First-principles data

compound; space group; method; remark; net magnetic moment [μB per formula unit]
Y4CuSe3; I4/mmm; r²SCAN+rVV10; -; 0.00
Rh4GeAs3; Pm; DFT-r2SCAN; -; 0.00
CeNO4; Cmcm, orthorhombic; DFT-PBE; another spin order may be lower; 1.00
Cs3O6PrSb2; P-3m1, trigonal; DFT-r2SCAN; 4f moments left out; 0.00
kesterite Cu2SiTe4Zn; -; DFT-r2SCAN; -; 0.00
Al3As4Zn; P63mc, hexagonal; DFT-r2SCAN; -; 0.00
Heusler Pd2SnTi; Fm-3m, cubic; RPBE; -; 0.00
OsTe2; Pnnm; r²SCAN+rVV10; -; 0.00
BaRu6O12; I4/m; DFT-r2SCAN; -; 0.00
Ca7CuPt2O12; C2; r²SCAN+rVV10; the magnetic order is undecided; 1.00
Cs4NiO5; C2/m, monoclinic; r²SCAN+U; the magnetic order is undecided; 1.0
BaNiO2; Cmcm, orthorhombic; r²SCAN+U; -; 0.00
Ca2MoO6Ta; P21/m, monoclinic; r²SCAN+U; -; 0.00
CaFe5; P6/mmm, hexagonal; PBEsol+SOC; another spin order may be lower; 11.50
CFe2La2Si2; C2/m, monoclinic; DFT-r2SCAN; -; 0.00
Co2FeTl; Cmcm; DFT-r2SCAN; -; 6.71